Simulation summary

## Zr7Mo (P4/mmm)
DFT (r2SCAN) results
cell volume V: 174.7 Å³
number of atoms in the cell: 8

## ZnSiO3 (Pbca)
DFT (r2SCAN) results
cell volume V (80 atoms): 886.4 Å³

## Ru3Si2 (P-6m2)
r2SCAN+rVV10 results
cell volume V (Z = 1): 72.69 Å³

## Ca2RuCuZn6 (C2/m)
DFT-PBEsol results
cell volume V: 386.1 Å³
number of atoms in the cell: 20

## Ra5Hg3Sb (Cmmm)
r2SCAN+D4 results
cell volume V (36 atoms): 1527 Å³

## Sc2NiAg (Fm-3m)
DFT (r2SCAN) results
cell volume V (Z = 4): 284.5 Å³

## La2Ru2I (R-3m)
r2SCAN+rVV10 results
cell volume V (hexagonal axes): 427.8 Å³
number of formula units Z: 3

## Ti4MoCo3 (P4/mmm)
PET-OMat-S (machine-learned potential) results
cell volume V (8 atoms): 110.9 Å³

## MgB4 (C2/m)
DFT (r2SCAN) results
cell volume V: 178.0 Å³
number of atoms in the cell: 20
volume per atom: 8.900 Å³

## Y3GaTe6 (Cmc21)
r2SCAN+rVV10 results
cell volume V: 1285 Å³
number of atoms in the cell: 40

## BaTa2O6 (P63/mcm)
r2SCANh results
cell volume V: 280.3 Å³
number of formula units Z: 2

## ordered ZnS0.75Se0.25 (P3m1)
DFT-PBEsol results
cell volume V (8 atoms): 159.4 Å³

## delafossite AgInO2
r2SCAN+rVV10 results
cell volume V (hexagonal axes, 12 atoms): 174.8 Å³
volume per atom: 14.57 Å³

## RbCdYBr5Cl (P1)
DFT-PBEsol results
cell volume V (9 atoms): 324.9 Å³

## L12 Fe3Pd (Pm-3m)
vdW-DF-cx results
cell volume V (Z = 1): 49.61 Å³

## Sc5GaN6 (C2/m)
DFT-PBEsol results
cell volume V: 262.7 Å³
number of atoms in the cell: 24